Within r2SCAN meta-GGA, the indium tungsten oxide In2W2O5 (Immm, #71) is found to have a theoretical band gap of 0.00 eV.

Within PBEsol+DMFT at 600 K with a fixed double counting, intermetallic Mn2CoSn (Imm2, #44) is found to have a magnetic ions' share of the states at the poorer edge of the gap by DMFT, taken as 0 if there is no gap or a wide band sets it of 0.00 %.

Within r2SCAN meta-GGA, intermetallic SrLaAuIn (F-43m, #216) is found to have a bulk modulus of 48 GPa.

Within HSE06 hybrid DFT, Ga on As's site next to N on As's site in zinc-blende GaAs (F-43m) is found to have a binding energy (positive if they attract) (Fermi level at the valence band's top) of 0.27 eV, a binding energy (positive if they attract) (Fermi level at mid-gap) of 0.24 eV, a binding energy (positive if they attract) (Fermi level at the conduction band's bottom) of 0.15 eV and a binding energy (positive if they attract) (between neutral defects) of 0.31 eV.

Within r2SCAN meta-GGA, the scandium gallium antimonide Sc10Ga3Sb3 (P-62m, #189) is found to have a states at the Fermi level per eV per atom of its element (Sc 3d) of 0.76, a states at the Fermi level per eV per atom of its element (Ga 4s) of 0.004, a states at the Fermi level per eV per atom of its element (Ga 4p) of 0.17, a states at the Fermi level per eV per atom of its element (Sb 5s) of 0.007 and a states at the Fermi level per eV per atom of its element (Sb 5p) of 0.054.

Within r2SCAN+U, K3CrF6 (Fm-3m) is found to have an energy above hull of 28 meV/atom and a density of 2.83 g/cm³.

Within r2SCAN+D3(BJ)-ATM, K3Sc3TeSe5 (Cm, #8) is found to have a hole mass (harmonic mean over directions) of 0.408 m_e.

intermetallic Yb5Ir3 (P4/ncc, #130) was studied in r2SCAN meta-GGA, where its volume equals 22.5 Å³ per atom.

Within r2SCAN meta-GGA, the lithium molybdenum nitride Li6MoN4 (P4_2/nmc, #137) is found to have an elastic constant (C11) of 194 GPa, an elastic constant (C12) of 51.5 GPa, an elastic constant (C13) of 36.6 GPa, an elastic constant (C33) of 168 GPa, an elastic constant (C44) of 69.5 GPa and an elastic constant (C66) of 81.2 GPa.

the barium ruthenium oxide BaRuO5 (R-3c, #167) was studied in r2SCAN meta-GGA, where its electron Frohlich coupling equals 4.74, its electron polaron binding equals 193 meV, its hole Frohlich coupling equals 5.17, its hole polaron binding equals 217 meV and its mean longitudinal polar phonon equals 38 meV.

Zr2ON2 (C2, #5) was studied in r2SCAN shifted to the HSE06 gap, where its refractive index at 589 nm (at 35° from c) equals 2.67, its refractive index at 589 nm (along b) equals 2.81 and its refractive index at 589 nm (at 16° from a) equals 2.84.

Within r2SCAN+rVV10 with dielectric-dependent hybrid r2SCAN band edges, a CdSe (110) (F-43m)/InGaAs2 (100) (P-4m2) [zincblende (110)] heterostructure, coincidence cell 3 (remark: this method missed its lab check) is found to have a valence offset (film less substrate) of -1.23 eV and a conduction offset (film less substrate) of -0.06 eV.

Within r2SCAN meta-GGA, the titanium tantalum nitride Ti2Ta2N3 (R-3m, #166) is found to have a shear modulus of 149.5 GPa and a Young's modulus of 383 GPa.

P63/mcm Zr5Al3C(10-11) on F-43m ZnTe(110) was studied in r2SCAN+rVV10 with HSE06 band edges (remark: this method failed a lab check: a barrier's change between two metals on one substrate), where its electron barrier equals 1.01 eV and its hole barrier equals 1.03 eV.

Within r2SCAN+U, the ordered W0.5Mo0.5F3 (01-12) surface (R-3, #148) (outermost layer half a layer of F, subsurface 2 F and WMo, from the bulk band edges) is found to have a surface ionization energy of 6.31 eV.

Within r2SCAN+rVV10 and r2SCAN, NH4BAsO4F (Cc) (remark: signs depend on the cell's orientation) is found to have a piezoelectric strain coefficient (d31) of 0.5 pC/N, a piezoelectric strain coefficient (d32) of -0.6 pC/N, a piezoelectric strain coefficient (d33) of 3.5 pC/N and a piezoelectric strain coefficient (d35) of 1.8 pC/N.

Within r2SCAN meta-GGA, the (01-11) surface of Ti3NbAl2C2 (P3m1) is found to have a surface energy of 2.30 J/m².

intermetallic Mn2CrGa (P4/mmm, #123) was studied in r2SCAN meta-GGA, where its permittivity at 633 nm (ε1) equals -0.71 and its permittivity at 633 nm (ε2) equals 18.

the tantalum rhodium selenide Ta2RhSe6 (C2/m, #12) was studied in r2SCAN+rVV10, where its energy of formation equals -0.76 eV per atom.

Within HSE06 hybrid DFT, intermetallic InAg (P6_3/mmc, #194) is found to have a density of states within about 0.2 eV of the Fermi level of 0.402 states/eV per atom and a mean Fermi velocity of 11.37 10⁵ m/s.

intermetallic LaMg2Au2Sn2 (R-3m, #166) was studied in r2SCAN meta-GGA, where its states at the Fermi level per eV per atom of its element (La 5d) equals 0.68, its states at the Fermi level per eV per atom of its element (La 4f) equals 0.11, its states at the Fermi level per eV per atom of its element (Au 5d) equals 0.046, its states at the Fermi level per eV per atom of its element (Sn 5s) equals 0.020 and its states at the Fermi level per eV per atom of its element (Sn 5p) equals 0.30.

Within r2SCAN meta-GGA, the lithium scandium plutonium sulfide Li2ScPuS4 (P2/m, #10) is found to have a site moments (Sc) of 0.04 μB and a site moments (Pu) of 4.65 μB.

Ba2LaTeO6 (I4/m, #87) was studied in r2SCAN meta-GGA, where its states at the Fermi level per eV per atom of its element (Ba 5d) equals 0.017, its states at the Fermi level per eV per atom of its element (La 5d) equals 0.16, its states at the Fermi level per eV per atom of its element (La 4f) equals 0.11, its states at the Fermi level per eV per atom of its element (Te 5s) equals 0.72, its states at the Fermi level per eV per atom of its element (Te 5p) equals 0.008 and its states at the Fermi level per eV per atom of its element (O 2p) equals 0.23.

Rb3NaAuICl2 (Pm, #6) (+0.75% shear deformation between [100] and [010]) was studied in r2SCAN meta-GGA, where its theoretical smallest direct gap equals 3.624 eV.

Within r2SCAN meta-GGA, intermetallic Sc2MgIr4Al (P4/mmm, #123) is found to have an absorption of a small sphere in water (400 to 700 nm) of 19 μm²/μm³ and an absorption of a small sphere in water (700 to 1350 nm) of 5.0 μm²/μm³.

intermetallic Nb3Rh4Pd (Pmma, #51) was studied in r2SCAN meta-GGA, where its width of hyperbolic range equals 0.00 eV and its mean interband ε2 from 800 to 2500 nm equals 68.

C16H13ClN2O3 (Cc) was studied in r2SCAN+rVV10, where its mean electron mass equals 3.10 electron masses.

Within dielectric-dependent PBE0, a-Ta0.8Ge0.2O2.4/4H-SiC (remark: a learned potential made the glass) is found to have a theoretical insulator gap of 5.790 eV.

B2NP (P-4m2, #115) was studied in GFN1-xTB (tight binding), where its hole mass (harmonic mean over directions) equals 0.402 m_e, its shear modulus (Hill average) equals 190.8 GPa, its Young's modulus (Hill average) equals 450.6 GPa, its elastic constant C11 equals 512.5 GPa and its elastic constant C12 equals 48.33 GPa.

ordered KLiSe0.5Te0.5 (P4mm, #99) was studied in PET-MAD-S 1.6 (machine-learned potential), where its lowest optical phonon at the zone centre (negative if imaginary) equals 78.74 cm⁻¹.

Cu2HfTe2Se (C2/m, #12) (600 K) was studied in r2SCAN meta-GGA, where its median free path (heat carriers) equals 28 nm, its median speed (heat carriers) equals 1.7 km/s and its median lifetime (heat carriers) equals 16 ps.

Within rVV10, VTe2 (P-3m1) (on the lattice of SnTe2) (remark: without LO-TO splitting) is found to have a top optical phonon of 100 cm⁻¹.